{"formula": "Al5P3S3", "sg": "Pmm2", "case": "electrons", "xc": "HSE06+SOC", "thermoelectric power (TEP) at room temperature with doping of 1e+18 per cubic centimetre [μV K⁻¹]": -443, "thermoelectric power (TEP) at room temperature with doping of 1e+19 per cubic centimetre [μV K⁻¹]": -252, "thermoelectric power (TEP) at room temperature with doping of 1e+20 per cubic centimetre [μV K⁻¹]": -104, "thermoelectric power (TEP) at room temperature with doping of 1e+21 per cubic centimetre [μV K⁻¹]": -29}
{"formula": "Ba3 In2 O6", "sg": "I4/mmm", "case": "free carriers (electrons)", "xc": "r²SCAN+SOC", "thermoelectric power (TEP) at room temperature with doping of 1e+18 per cubic centimetre [μV K⁻¹]": -379, "thermoelectric power (TEP) at room temperature with doping of 1e+19 per cubic centimetre [μV K⁻¹]": -192, "thermoelectric power (TEP) at room temperature with doping of 1e+20 per cubic centimetre [μV K⁻¹]": -66}
{"formula": "CsH2AsO4", "sg": "Fdd2", "case": "electrons", "xc": "HSE06+SOC", "thermoelectric power (TEP) at room temperature with doping of 1e+18 per cubic centimetre [μV K⁻¹]": -401, "thermoelectric power (TEP) at room temperature with doping of 1e+19 per cubic centimetre [μV K⁻¹]": -211, "thermoelectric power (TEP) at room temperature with doping of 1e+20 per cubic centimetre [μV K⁻¹]": -67}
{"formula": "As1 Ca3 Sb1", "sg": "Pmmn", "case": "p-type conduction", "xc": "r²SCAN+SOC", "remark": "The undoped crystal's own electrons and holes change the coefficient by 10 μV/K or more up to 10¹⁸ per cm³ at 900 K, and the second set's often at heavier doping and lower temperature too. Those values hang on the gap, and on giving electrons and holes the same relaxation time. r2SCAN usually makes a gap too narrow. HSE06 gives these bands a gap of 1.19 eV", "thermoelectric power (TEP) at room temperature with doping of 1e+18 per cubic centimetre [μV K⁻¹]": 456, "thermoelectric power (TEP) at room temperature with doping of 1e+19 per cubic centimetre [μV K⁻¹]": 264, "thermoelectric power (TEP) at room temperature with doping of 1e+20 per cubic centimetre [μV K⁻¹]": 107, "thermoelectric power (TEP) at room temperature with doping of 1e+21 per cubic centimetre [μV K⁻¹]": 17}
{"formula": "Cr2 O8 Zr1", "sg": "P-3m1", "case": "free carriers (electrons)", "xc": "HSE06+SOC", "thermoelectric power (TEP) at room temperature with doping of 1e+18 per cubic centimetre [μV K⁻¹]": -602, "thermoelectric power (TEP) at room temperature with doping of 1e+19 per cubic centimetre [μV K⁻¹]": -405, "thermoelectric power (TEP) at room temperature with doping of 1e+20 per cubic centimetre [μV K⁻¹]": -222, "thermoelectric power (TEP) at room temperature with doping of 1e+21 per cubic centimetre [μV K⁻¹]": -80}
{"formula": "Ag1 B4 F1 O6", "sg": "C2", "case": "p-type conduction", "xc": "HSE06+SOC", "remark": "The holes are so heavy that they may hop rather than move in bands, which the calculation assumes", "thermoelectric power (TEP) at room temperature with doping of 1e+18 per cubic centimetre [μV K⁻¹]": 817, "thermoelectric power (TEP) at room temperature with doping of 1e+19 per cubic centimetre [μV K⁻¹]": 619, "thermoelectric power (TEP) at room temperature with doping of 1e+20 per cubic centimetre [μV K⁻¹]": 420, "thermoelectric power (TEP) at room temperature with doping of 1e+21 per cubic centimetre [μV K⁻¹]": 222}
{"formula": "Hg2(H4TeO6)(H6TeO6)·2H2O", "sg": "P-1", "case": "p-type conduction", "xc": "r²SCAN+SOC", "thermoelectric power (TEP) at room temperature with doping of 1e+18 per cubic centimetre [μV K⁻¹]": 637, "thermoelectric power (TEP) at room temperature with doping of 1e+19 per cubic centimetre [μV K⁻¹]": 440, "thermoelectric power (TEP) at room temperature with doping of 1e+20 per cubic centimetre [μV K⁻¹]": 250, "thermoelectric power (TEP) at room temperature with doping of 1e+21 per cubic centimetre [μV K⁻¹]": 94}
{"formula": "Hg1 Mg1 P4 Si2", "sg": "I-4", "case": "p-type conduction", "xc": "r²SCAN+SOC", "thermoelectric power (TEP) at room temperature with doping of 1e+18 per cubic centimetre [μV K⁻¹]": 642, "thermoelectric power (TEP) at room temperature with doping of 1e+19 per cubic centimetre [μV K⁻¹]": 446, "thermoelectric power (TEP) at room temperature with doping of 1e+20 per cubic centimetre [μV K⁻¹]": 267, "thermoelectric power (TEP) at room temperature with doping of 1e+21 per cubic centimetre [μV K⁻¹]": 122}
{"formula": "F6 Sn1 Zr1", "sg": "P2/c", "case": "free carriers (electrons)", "xc": "HSE06+SOC", "thermoelectric power (TEP) at room temperature with doping of 1e+18 per cubic centimetre [μV K⁻¹]": -572, "thermoelectric power (TEP) at room temperature with doping of 1e+19 per cubic centimetre [μV K⁻¹]": -375, "thermoelectric power (TEP) at room temperature with doping of 1e+20 per cubic centimetre [μV K⁻¹]": -191, "thermoelectric power (TEP) at room temperature with doping of 1e+21 per cubic centimetre [μV K⁻¹]": -67}
{"formula": "O6 Si1 Sr1 Te1", "sg": "P312", "case": "free carriers (electrons)", "xc": "r²SCAN+SOC", "thermoelectric power (TEP) at room temperature with doping of 1e+18 per cubic centimetre [μV K⁻¹]": -421, "thermoelectric power (TEP) at room temperature with doping of 1e+19 per cubic centimetre [μV K⁻¹]": -230, "thermoelectric power (TEP) at room temperature with doping of 1e+20 per cubic centimetre [μV K⁻¹]": -79, "thermoelectric power (TEP) at room temperature with doping of 1e+21 per cubic centimetre [μV K⁻¹]": -20}
{"formula": "Ba2 O6 Pd1 Ti1", "sg": "Fm-3m", "case": "p-type conduction", "xc": "r²SCAN+SOC", "remark": "The undoped crystal's own electrons and holes change the coefficient by 10 μV/K or more up to 10¹⁹ per cm³ at 600 K and up to 10²⁰ at 900 K, and the second set's often at heavier doping and lower temperature too. Those values, of which some even have their sign reversed, hang on the gap, and on giving electrons and holes the same relaxation time. r2SCAN usually makes a gap too narrow. HSE06 gives these bands a gap of 2.05 eV", "thermoelectric power (TEP) at room temperature with doping of 1e+18 per cubic centimetre [μV K⁻¹]": 747, "thermoelectric power (TEP) at room temperature with doping of 1e+19 per cubic centimetre [μV K⁻¹]": 549, "thermoelectric power (TEP) at room temperature with doping of 1e+20 per cubic centimetre [μV K⁻¹]": 353, "thermoelectric power (TEP) at room temperature with doping of 1e+21 per cubic centimetre [μV K⁻¹]": 176}
{"formula": "Ag5(PO4)F2", "sg": "Amm2", "case": "electrons", "xc": "r²SCAN+SOC", "remark": "The undoped crystal's own electrons and holes change the coefficient by 10 μV/K or more up to 10¹⁹ per cm³ at 600 K and up to 10¹⁹ at 900 K, and the second set's often at heavier doping and lower temperature too. Those values hang on the gap, and on giving electrons and holes the same relaxation time. r2SCAN usually makes a gap too narrow. HSE06 gives these bands a gap of 1.47 eV", "thermoelectric power (TEP) at room temperature with doping of 1e+18 per cubic centimetre [μV K⁻¹]": -393, "thermoelectric power (TEP) at room temperature with doping of 1e+19 per cubic centimetre [μV K⁻¹]": -204, "thermoelectric power (TEP) at room temperature with doping of 1e+20 per cubic centimetre [μV K⁻¹]": -64}
{"formula": "Ba1 O3 Pb1", "sg": "Imma", "case": "free carriers (electrons)", "xc": "HSE06+SOC", "thermoelectric power (TEP) at room temperature with doping of 1e+18 per cubic centimetre [μV K⁻¹]": -351, "thermoelectric power (TEP) at room temperature with doping of 1e+19 per cubic centimetre [μV K⁻¹]": -166, "thermoelectric power (TEP) at room temperature with doping of 1e+20 per cubic centimetre [μV K⁻¹]": -46}
{"formula": "AgAlO2", "sg": "P63/mmc", "case": "holes", "xc": "r²SCAN+SOC", "thermoelectric power (TEP) at room temperature with doping of 1e+18 per cubic centimetre [μV K⁻¹]": 827, "thermoelectric power (TEP) at room temperature with doping of 1e+19 per cubic centimetre [μV K⁻¹]": 629, "thermoelectric power (TEP) at room temperature with doping of 1e+20 per cubic centimetre [μV K⁻¹]": 430, "thermoelectric power (TEP) at room temperature with doping of 1e+21 per cubic centimetre [μV K⁻¹]": 230}
{"formula": "Bi1 Na1 O6 Sr3", "sg": "R-3c", "case": "free carriers (electrons)", "xc": "HSE06+SOC", "thermoelectric power (TEP) at room temperature with doping of 1e+18 per cubic centimetre [μV K⁻¹]": -396, "thermoelectric power (TEP) at room temperature with doping of 1e+19 per cubic centimetre [μV K⁻¹]": -206, "thermoelectric power (TEP) at room temperature with doping of 1e+20 per cubic centimetre [μV K⁻¹]": -66}
{"formula": "Si1 Te4 Zn2", "sg": "I-42m", "case": "free carriers (electrons)", "xc": "r²SCAN+SOC", "thermoelectric power (TEP) at room temperature with doping of 1e+18 per cubic centimetre [μV K⁻¹]": -426, "thermoelectric power (TEP) at room temperature with doping of 1e+19 per cubic centimetre [μV K⁻¹]": -234, "thermoelectric power (TEP) at room temperature with doping of 1e+20 per cubic centimetre [μV K⁻¹]": -83, "thermoelectric power (TEP) at room temperature with doping of 1e+21 per cubic centimetre [μV K⁻¹]": -40}